Compound  System  Theory  Remark  Result
a-YO (atomic ratio Y:O = 40:60)  Cl in an interstitial position, mean over sites  HSE06  this method failed its lab check; a learned potential made the glass; only 2 of 6 sites gave a value  effective correlation energy U (charge 0) -1.08 eV
a-ZrO (atomic ratio Zr:O = 33.3:66.7)  H in an interstitial position, mean over sites  HSE06  this method failed its lab check; a learned potential made the glass; only 1 of 12 sites gave a value  effective correlation energy U (charge 0) -0.89 eV
a-SrTiO (atomic ratio Sr:Ti:O = 20:20:60)  substitutional Nb on the Ti site, mean over sites  HSE06  this method failed its lab check; a learned potential made the glass; only 2 of 6 sites gave a value  effective correlation energy U (charge 0) 0.31 eV
amorphous TeO2  interstitial Cu, mean over sites  HSE06  this method failed its lab check; a learned potential made the glass; only 1 of 6 sites gave a value  effective correlation energy U (charge +2) 0.91 eV